| compound | space group | system | theory | remark | out-of-plane strain normal to (001) [%] |
|---|---|---|---|---|---|
| tetragonal CrCo₃ | I4/mmm | +1% isotropic strain within the (001) plane | PBEsol | doubtful | -0.932 |
| tetragonal Rb₃CdH₅ | I4/mcm | +2.4% isotropic strain within the (001) plane | r2SCAN | - | -1.618 |
| tetragonal Ti₃RuCoCu | I4/mmm | -1.5% isotropic strain within the (001) plane | r2SCAN | - | 1.770 |
| tetragonal LaPtIn₄Ga₂ | P4/mmm | -1.5% isotropic strain within the (001) plane | r2SCAN | - | 1.447 |
| tetragonal MoNi₄ | I4/m | +3% isotropic strain within the (001) plane | r2SCAN | - | -3.842 |